When cubic sodium tetraselenophosphate (I-43m) is calculated with r2SCAN, the volume of the conventional unit cell (Z = 2) is 390.1 Å³. When ReNbS2Se2 (P3m1) is calculated with PBE+D3(BJ), the conventional cell volume (6 atoms) is 113.8 Å³ and the volume per atom is 18.96 Å³. When CdHgAsI (R3m) is calculated with PBE, the conventional cell volume (hexagonal axes, Z = 3) is 424.0 Å³. When NiMnSc2O6 (P21/c) is calculated with r2SCAN+U, the cell volume V (20 atoms) is 197.2 Å³. When Ba2Au (I4/mcm) is calculated with PBEsol, the cell volume V is 460.9 Å³, the number of atoms in the cell is 12 and the volume per atom is 38.41 Å³. When WTiCN (Amm2) is calculated with HSE06, the unit cell volume is 160.7 Å³ and the number of atoms in the cell is 16. When Co3S4 (Fd-3m) is calculated with BEEF-vdW, the volume of the unit cell (Z = 8) is 847.3 Å³. We ran vdW-DF-cx on WSnO5 (I4mm) and found that its cell volume V (14 atoms) is 265.4 Å³. When ZnNbF6 (P312) is calculated with PET-OMAD-S (machine-learned potential), the volume of the conventional unit cell is 104.1 Å³ and the number of atoms in the cell is 8. We ran r2SCAN on SnW2Ta (P4/nmm) and found that its cell volume (8 atoms) is 151.7 Å³ and its volume per atom is 18.96 Å³. We ran r2SCAN+rVV10 on AlSmSrO4 (I4mm) and found that its volume of the unit cell (Z = 2) is 168.1 Å³. When TiCu3LiS4 (P-43m) is calculated with optB88-vdW, the unit cell volume is 166.1 Å³, the number of atoms in the cell is 9 and the volume per atom is 18.46 Å³. We ran PBEsol on Sn2MgAs2 (Cmc2_1) and found that its conventional cell volume is 482.4 Å³ and its number of formula units Z is 4. When B2 silver(I) iodide is calculated with PBE+D3(BJ), the unit-cell volume is 53.64 Å³, the number of atoms in the cell is 2 and the volume per atom is 26.82 Å³. When B2 cobalt aluminide is calculated with LDA, the conventional cell volume is 21.67 Å³ and the number of atoms in the cell is 2. When IrPdCoFe3 (P3m1) is calculated with PBEsol, the unit-cell volume (6 atoms) is 74.67 Å³. When Au2O2F6 (Ibam) is calculated with r2SCAN+rVV10, the conventional cell volume is 619.2 Å³, the number of atoms in the cell is 40 and the volume per atom is 15.48 Å³. We ran MACE-MPA-0 (machine-learned potential) on Sn3CuCo (P6_3mc) and found that its unit cell volume is 198.6 Å³ and its number of formula units Z is 2. We ran PET-MAD-S 1.6 (machine-learned potential) on molybdenum mononitride (P6_3/mmc) and found that its unit cell volume (Z = 4) is 80.05 Å³. When HfGeO4 (Ima2) is calculated with PBE, the volume of the conventional unit cell is 651.5 Å³ and the number of formula units Z is 4. We ran PET-OMat-S (machine-learned potential) on Ni3ScB2 (P6/mmm) and found that its unit-cell volume (Z = 1) is 62.71 Å³. When Sr2OTe (P4/nmm) is calculated with r2SCAN, the conventional cell volume is 219.0 Å³ and the number of atoms in the cell is 8. When ZnCu2GeTeSe3 (Cm) is calculated with r2SCAN+rVV10, the unit cell volume (16 atoms) is 363.7 Å³ and the volume per atom is 22.73 Å³. When Zn3AuIrNiZr3 (P-6) is calculated with r2SCAN, the conventional cell volume (Z = 1) is 151.9 Å³. When CaCsRbH4 (I4mm) is calculated with r2SCAN+D3(BJ), the cell volume V is 305.6 Å³ and the number of formula units Z is 2. We ran PET-OMat-S (machine-learned potential) on NbTi3O8 (C2/m) and found that its unit-cell volume is 267.1 Å³, its number of formula units Z is 2 and its volume per atom is 11.13 Å³. We ran PBEsol on Cu2BaO3 (Cmmm) and found that its conventional cell volume is 177.9 Å³, its number of formula units Z is 2 and its volume per atom is 14.83 Å³. When HfSi3C4 (P3m1) is calculated with PBE, the volume of the unit cell is 95.18 Å³, the number of atoms in the cell is 8 and the volume per atom is 11.90 Å³. We ran r2SCAN+rVV10 on Hg2BaRb2F4 (Cmmm) and found that its cell volume is 907.6 Å³ and its number of formula units Z is 4. We ran PBEsol on manganese tetraboride (Pnnm) and found that its unit cell volume is 71.11 Å³ and its number of formula units Z is 2. When InWBa3P4 (C2/c) is calculated with r2SCAN, the cell volume V is 4268 Å³ and the number of formula units Z is 16. When RbKCs2Se2 (P-4m2) is calculated with HSE06, the cell volume (6 atoms) is 276.3 Å³.